{"compound": "V6CrCo", "space_group": "Pm-3", "method": "r2SCAN", "d(log moment)/d(log volume)": 8.93, "bulk modulus [GPa]": 197}
{"compound": "K2Zn2Si8O19 (100)", "space_group": "C2, #5", "system": "O termination above ZnSiO, from the bulk band edges", "method": "r2SCAN", "surface ionization potential [eV]": 6.68}
{"compound": "Mg4Te3Se", "space_group": "P-4m2, #115", "method": "r2SCAN", "ordinary refractive index": 2.197, "n (E ∥ c)": 2.202}
{"compound": "VSbO2F6", "space_group": "P-1, #2", "method": "r2SCAN+rVV10", "45 component of the elastic stiffness tensor in Voigt notation [GPa]": -0.4, "46 component of the elastic stiffness tensor in Voigt notation [GPa]": -0.7, "56 component of the elastic stiffness tensor in Voigt notation [GPa]": 1.7}